Calculated properties

According to r2SCAN with HSE06 band edges, Li_Zn in BaZn(CO₃)F₂ (P6₃/m) (remark: further charges may be stable) has a transition level above valence band (0/-1) of 1.74 eV and a transition level below conduction band (0/-1) of 5.41 eV.
According to r2SCAN+U+rVV10, Cr₃SeI₆Br (P3m1) has an energy above hull of 34 meV/atom, a density of 5.31 g/cm³ and a formation energy with spin-orbit coupling of -0.599 eV/atom.
At the r²SCAN level, CdBe3Se4 (R3m) shows a formation energy of -0.80 eV per atom.
At the HISS level, Al3Cu2 (I4/mmm) (at 4 GPa) shows a density of states within about 0.2 eV of the Fermi level of 0.252 states/eV per atom.
According to r2SCAN with spin–orbit coupling, electrons in YAg3Te3 (R-3) (remark: The undoped crystal's own electrons and holes change the coefficient by 10 μV/K or more up to 10¹⁸ per cm³ at 900 K, and the second set's often at heavier doping and lower temperature too. Those values hang on the gap, and on giving electrons and holes the same relaxation time. r2SCAN usually makes a gap too narrow. HSE06 gives these bands a gap of 1.48 eV) has a highest power factor over relaxation time (300 K) of 17 ×10¹⁰ W/(m K² s), a highest power factor over relaxation time (600 K) of 32 ×10¹⁰ W/(m K² s) and a highest power factor over relaxation time (900 K) of 38 ×10¹⁰ W/(m K² s).
At the revPBE level, CsCdAuS₂ (Cmme) shows a formation energy of -0.73 eV per atom.
At the r²SCAN level, Mg₂ZrIn₄Sn (I4/mmm) shows a nearest neighbours (In–Sn) of 3.18 Å, a nearest neighbours (Mg–In) of 3.18 Å and a nearest neighbours (Zr–In) of 3.18 Å.
According to r2SCAN+U shifted to the HSE06 gap, K₃Ni₂F₇ (I4/mmm) has an onset of direct absorption at 1 per μm of 6.54 eV, a calculated onset above band gap of 0.23 eV, an onset of direct absorption at 10 per μm of 6.67 eV, a direct absorption at 589 nm of 0.00 per μm and an efficiency of an ideal solar cell 0.5 μm thick by direct absorption of 0.0 %.